NiSn2 (Fm-3m) by DFT (r2SCAN) => mismatch between the occupied parts of the Ni d band and the copper d band 0.84 eV